r2SCAN meta-GGA run on MgGa2SiN4 [I-42m, No. 121] finished: volume of the conventional unit cell (16 atoms) = 175.2 Å³, volume per atom = 10.95 Å³
PBE+D3(BJ) run on CuBr2 [C2/m, No. 12] finished: volume of the conventional unit cell = 147.2 Å³, number of formula units Z = 2